First-principles data

We ran r2SCAN+rVV10 on Rb3Sc2TiTe6 (C2/m) and found that its Curie Weiss temperature is 18 K.

We ran r2SCAN meta-GGA on InO9Ta3 (No. 62) and found that its hole mass (along a) is 2.1 m_e, its hole mass (along c) is 2.1 m_e and its hole mass (along b) is 2.5 m_e.

We ran r2SCAN+rVV10 on BaBiPt2Sn (No. 11) and found that its permittivity at 633 nm (ε1) is -5.3 and its permittivity at 633 nm (ε2) is 13.

When Ba3Cu2Zn (No. 123) is calculated with r2SCAN meta-GGA, the electrons per atom (filled shells, Ba 5p) is 6.0, the band centre from the Fermi level (filled shells, Ba 5p) is -14.14 eV, the electrons per atom (filled shells, Cu 3d) is 9.9, the band centre from the Fermi level (filled shells, Cu 3d) is -2.66 eV, the electrons per atom (filled shells, Zn 3d) is 10 and the band centre from the Fermi level (filled shells, Zn 3d) is -7.20 eV.